DFT (r2SCAN) predicts that ThAs [Fm-3m] (face: (1 1 1), rich: As) has an E_surf of the energetically preferred (111) termination in the As-rich limit of 1.33 J/m².